DFT results

[revTPSS] ZrNbN2 (P4/mmm, No. 123), +1.12% [110]/[001] shear strain: average DOS within approximately ±0.2 eV of the Fermi level = 0.446 states/eV per atom, mean Fermi speed = 8.348 10⁵ m/s, total energy per atom referenced to zero strain = 0.418 meV per atom, shear stress τ = 1.081 GPa
[LDA] BaMnSb (P4/nmm, No. 129) (remark: not the ground state): average DOS within approximately ±0.2 eV of the Fermi level = 0.906 states/eV per atom, spin polarization near the Fermi level = -70.37 %, largest atomic spin magnetic moment = 3.490 μB
[TPSS] InP (indium(III) phosphide) (P-6m2, No. 187): average DOS within approximately ±0.2 eV of the Fermi level = 0.493 states/eV per atom, mean Fermi speed = 8.350 10⁵ m/s, energy difference ΔE with respect to the zincblende phase = 351.0 meV per atom
[r2SCAN+rVV10] ordered Nb0.5Ta0.5Mo2 (Cmmm, No. 65), +4.5% [100]/[001] shear strain: average DOS within approximately ±0.2 eV of the Fermi level = 0.415 states/eV per atom, total energy per atom referenced to zero strain = 16.11 meV per atom, shear stress τ = 6.895 GPa
[rMS-RPBEl] NdIr2 (Fd-3m, No. 227): average DOS within approximately ±0.2 eV of the Fermi level = 1.786 states/eV per atom, spin polarization near the Fermi level = 73.83 %, largest atomic spin magnetic moment = 2.933 μB
[r2SCAN] HfRh4In2Si (P4/mmm, No. 123), biaxially strained by -2% in the (001) plane: average DOS within approximately ±0.2 eV of the Fermi level = 0.397 states/eV per atom, average in-plane stress (tensile positive) = -4.367 GPa
[HISS] NbCo (Pnma, No. 62): average DOS within approximately ±0.2 eV of the Fermi level = 0.315 states/eV per atom
[LDA] YCu2Zn(100) slab (Pnma, No. 62), 6.8 Å thick: average DOS within approximately ±0.2 eV of the Fermi level = 0.558 states/eV per atom
[LDA] ordered Hf0.5Ti0.5Zn (P4mm, No. 99): average DOS within approximately ±0.2 eV of the Fermi level = 0.695 states/eV per atom, mean Fermi speed = 3.371 10⁵ m/s
[LDA] Zr3Ti3SiAs2 (P-62m), (10-10) surface, 6.0 Å film: average DOS within approximately ±0.2 eV of the Fermi level = 1.247 states/eV per atom
[HSE06] GdNi4As2(100) slab (P42/mnm, No. 136), 3.6 Å thick: average DOS within approximately ±0.2 eV of the Fermi level = 0.171 states/eV per atom, spin polarization near the Fermi level = 93.79 %, largest atomic spin magnetic moment = 7.141 μB
[HSE06] In2AgAu3Sn3 (P3m1), +2.25% shear strain between [11-20] and [0001] (remark: doubtful): average DOS within approximately ±0.2 eV of the Fermi level = 0.262 states/eV per atom